Simulation summary

melt-quenched amorphous Ca20.1O56.1Al18.7Si2.7Mg2.4
functional: r2SCAN+rVV10
remark: a learned potential made the glass; this method failed its lab check; its conductivities tend to be low
Allen-Feldman thermal conductivity at 300 K: 1.03 W m⁻¹ K⁻¹
thermal diffusivity coefficient at 300 K: 0.466 mm²/s

melt-quenched amorphous C-B (15 at.% B, balance C, ρ = 3.274 g/cm³)
functional: r2SCAN+rVV10
remark: a learned potential made the glass; the glass is under strong stress; this method failed its lab check; its conductivities tend to be low
Allen-Feldman thermal conductivity at 300 K: 2.37 W m⁻¹ K⁻¹
thermal diffusivity coefficient at 300 K: 1.08 mm²/s

melt-quenched amorphous IGTO (In:Ga:Sn = 60:35:5)
functional: r2SCAN+rVV10
remark: a learned potential made the glass; this method failed its lab check; its conductivities tend to be low
Allen-Feldman thermal conductivity at 300 K: 0.795 W m⁻¹ K⁻¹
thermal diffusivity coefficient at 300 K: 0.311 mm²/s

melt-quenched amorphous AlSiHfON (23.6 at.% Al, 10.9 at.% Si, 7.6 at.% Hf, 29 at.% O and 29 at.% N)
functional: r2SCAN+rVV10
remark: a learned potential made the glass; this method failed its lab check; its conductivities tend to be low
Allen-Feldman thermal conductivity at 300 K: 0.991 W m⁻¹ K⁻¹
thermal diffusivity coefficient at 300 K: 0.432 mm²/s

melt-quenched amorphous IGTO (Sn:Ga:In = 58:35:7)
functional: r2SCAN+rVV10
remark: a learned potential made the glass; this method failed its lab check; its conductivities tend to be low
Allen-Feldman thermal conductivity at 300 K: 0.833 W m⁻¹ K⁻¹
thermal diffusivity coefficient at 300 K: 0.335 mm²/s

melt-quenched amorphous SiN0.124 (ρ = 2.512 g/cm³)
functional: r2SCAN+rVV10
remark: a learned potential made the glass; this method failed its lab check; its conductivities tend to be low
Allen-Feldman thermal conductivity at 300 K: 0.789 W m⁻¹ K⁻¹
thermal diffusivity coefficient at 300 K: 0.437 mm²/s

melt-quenched amorphous Te-Se-Ge-Sb (24 at.% Se, 22 at.% Ge and 5 at.% Sb, balance Te)
functional: r2SCAN+rVV10
remark: a learned potential made the glass; this method failed its lab check; its conductivities tend to be low
Allen-Feldman thermal conductivity at 300 K: 0.123 W m⁻¹ K⁻¹
thermal diffusivity coefficient at 300 K: 0.104 mm²/s

amorphous Ga70Ge30 oxide
functional: r2SCAN+rVV10
remark: a learned potential made the glass; this method failed its lab check; its conductivities tend to be low
Allen-Feldman thermal conductivity at 300 K: 0.785 W m⁻¹ K⁻¹
thermal diffusivity coefficient at 300 K: 0.321 mm²/s

melt-quenched amorphous silicon lanthanum titanium aluminum oxide (Si0.5La0.21Ti0.19Al0.1O1.845)
functional: r2SCAN+rVV10
remark: a learned potential made the glass; this method failed its lab check; its conductivities tend to be low
Allen-Feldman thermal conductivity at 300 K: 0.747 W m⁻¹ K⁻¹
thermal diffusivity coefficient at 300 K: 0.370 mm²/s

melt-quenched amorphous indium magnesium oxide (In0.7Mg0.3O1.35)
functional: r2SCAN+rVV10
remark: a learned potential made the glass; this method failed its lab check; its conductivities tend to be low
Allen-Feldman thermal conductivity at 300 K: 0.824 W m⁻¹ K⁻¹
thermal diffusivity coefficient at 300 K: 0.322 mm²/s

melt-quenched amorphous S-Se-Ge (33 at.% Se and 31 at.% Ge, balance S)
functional: r2SCAN+rVV10
remark: a learned potential made the glass; this method failed its lab check; its conductivities tend to be low
Allen-Feldman thermal conductivity at 300 K: 0.162 W m⁻¹ K⁻¹
thermal diffusivity coefficient at 300 K: 0.129 mm²/s

melt-quenched amorphous ZrMgSrON (29.1 at.% Zr, 4.4 at.% Mg, 2.9 at.% Sr, 59.8 at.% O and 3.8 at.% N)
functional: r2SCAN+rVV10
remark: a learned potential made the glass; this method failed its lab check; its conductivities tend to be low
Allen-Feldman thermal conductivity at 300 K: 0.993 W m⁻¹ K⁻¹
thermal diffusivity coefficient at 300 K: 0.398 mm²/s

amorphous Sb5Se72Te23
functional: r2SCAN+rVV10
remark: a learned potential made the glass; this method failed its lab check; its conductivities tend to be low
Allen-Feldman thermal conductivity at 300 K: 0.139 W m⁻¹ K⁻¹
thermal diffusivity coefficient at 300 K: 0.110 mm²/s

melt-quenched amorphous indium aluminum tin oxide (In0.5Al0.27Sn0.23O1.615)
functional: r2SCAN+rVV10
remark: a learned potential made the glass; this method failed its lab check; its conductivities tend to be low
Allen-Feldman thermal conductivity at 300 K: 0.779 W m⁻¹ K⁻¹
thermal diffusivity coefficient at 300 K: 0.316 mm²/s

melt-quenched amorphous Sb-Se-As (35 at.% Se and 5 at.% As, balance Sb)
functional: r2SCAN+rVV10
remark: a learned potential made the glass; this method failed its lab check; its conductivities tend to be low
Allen-Feldman thermal conductivity at 300 K: 0.179 W m⁻¹ K⁻¹
thermal diffusivity coefficient at 300 K: 0.135 mm²/s

melt-quenched amorphous SiAlZrON (32.9 at.% Si, 4.9 at.% Al, 2.8 at.% Zr, 20.2 at.% O and 39.2 at.% N)
functional: r2SCAN+rVV10
remark: a learned potential made the glass; this method failed its lab check; its conductivities tend to be low
Allen-Feldman thermal conductivity at 300 K: 1.15 W m⁻¹ K⁻¹
thermal diffusivity coefficient at 300 K: 0.555 mm²/s